Computed values

At the DFT (PBEsol) level, orthorhombic InCl (indium(I) chloride) [Cmcm] (+0.75% biaxial strain in the (001) plane) (remark: without LO-TO splitting) shows a highest optical phonon frequency at Γ of 130 cm-1. According to DFT (r2SCAN), tetragonal Mg<sub>2</sub>GeSiAs<sub>4</sub> [I-4] (remark: without LO-TO splitting) has a highest optical phonon frequency at Γ of 384 cm-1. At the DFT (PBEsol) level, monoclinic Ca<sub>3</sub>ZnO<sub>4</sub> [Pm] (remark: without LO-TO splitting) shows a highest optical phonon frequency at Γ of 510 cm-1. At the GFN1-xTB (tight binding) level, tetragonal In<sub>3</sub>Al<sub>2</sub>P<sub>5</sub> [P4/mmm] (remark: without LO-TO splitting) shows a highest optical phonon frequency at Γ of 471 cm-1. At the PET-OMat-S (machine-learned potential) level, trigonal Pt<sub>2</sub>Fe<sub>7</sub> [P-31m] (remark: without LO-TO splitting) shows a highest optical phonon frequency at Γ of 251 cm-1. At the PET-MAD-S 1.6 (machine-learned potential) level, rhombohedral Al<sub>5</sub>AsSb<sub>4</sub> [R3m] (at 6 GPa) (remark: without LO-TO splitting) shows a highest optical phonon frequency at Γ of 391 cm-1. At the BEEF-vdW level, tetragonal AgZr<sub>2</sub>Al [P4/mmm] (remark: without LO-TO splitting) shows a highest optical phonon frequency at Γ of 298 cm-1. According to DFT (r2SCAN), trigonal Ga<sub>4</sub>NAs<sub>2</sub>P [P3m1] (remark: without LO-TO splitting) has a highest optical phonon frequency at Γ of 592 cm-1. At the DFT (r2SCAN) level, RbKBr2F2 [Cmcm] (+1.5% biaxial strain in the (100) plane) (remark: without LO-TO splitting) shows a highest optical phonon frequency at Γ of 283 cm-1. At the DFT (r2SCAN) level, orthorhombic MnSiN<sub>2</sub> (manganese silicon nitride) [Pna2<sub>1</sub>] (remark: without LO-TO splitting) shows a highest optical phonon frequency at Γ of 945 cm-1. At the PET-OMAD-S (machine-learned potential) level, CdInSbSe [R3m] (remark: without LO-TO splitting) shows a highest optical phonon frequency at Γ of 187 cm-1. According to MACE-MPA-0 (machine-learned potential), rhombohedral Pb<sub>2</sub>CdSnSe<sub>4</sub> [R3m] (+1.6% uniaxial strain along [0001]) (remark: without LO-TO splitting) has a highest optical phonon frequency at Γ of 165 cm-1. At the DFT (r2SCAN) level, cubic Zr<sub>2</sub>RuRh [Fm-3m] (remark: without LO-TO splitting) shows a highest optical phonon frequency at Γ of 207 cm-1. At the SevenNet-0 (machine-learned potential) level, tetragonal TiSiO<sub>4</sub> (titanium orthosilicate) [I-4] (remark: without LO-TO splitting) shows a highest optical phonon frequency at Γ of 1060 cm-1. At the DFT (r2SCAN) level, orthorhombic BaSm<sub>2</sub>Ti<sub>3</sub>O<sub>10</sub> [Cmcm] (remark: has imaginary modes; without LO-TO splitting) shows a highest optical phonon frequency at Γ of 875 cm-1. At the DFT (r2SCAN) level, tetragonal ZnAl<sub>2</sub>S<sub>4</sub> (zinc thioaluminate) [I-42m] (remark: without LO-TO splitting) shows a highest optical phonon frequency at Γ of 479 cm-1. According to SevenNet-l3i5 (machine-learned potential), Mg2Cd3ZnO6 [P2/m] (remark: without LO-TO splitting) has a highest optical phonon frequency at Γ of 534 cm-1. According to PET-OMat-S (machine-learned potential), BaMgPH [P3m1] (remark: without LO-TO splitting) has a highest optical phonon frequency at Γ of 908 cm-1. At the DFT (r2SCAN) level, rhombohedral B<sub>5</sub>As<sub>2</sub>P<sub>3</sub> [R3m] (remark: without LO-TO splitting) shows a highest optical phonon frequency at Γ of 804 cm-1. At the hybrid DFT (HSE06) level, tetragonal SrPdZn<sub>3</sub> [I4mm] (remark: without LO-TO splitting) shows a highest optical phonon frequency at Γ of 172 cm-1. At the r²SCAN+U level, orthorhombic BaTb<sub>2</sub>NiO<sub>5</sub> [Immm] (remark: without LO-TO splitting) shows a highest optical phonon frequency at Γ of 765 cm-1. According to DFT (r2SCAN), LiMoO2(PO4) [P21/c] (remark: without LO-TO splitting) has a highest optical phonon frequency at Γ of 1142 cm-1. According to DFT (r2SCAN), cubic MgHfCu<sub>4</sub> [F-43m] (remark: without LO-TO splitting) has a highest optical phonon frequency at Γ of 317 cm-1. At the DFT (r2SCAN) level, hexagonal MgMoN<sub>2</sub> [P6<sub>3</sub>/mmc] (+1.6% uniaxial strain along [11-20]) (remark: without LO-TO splitting) shows a highest optical phonon frequency at Γ of 788 cm-1.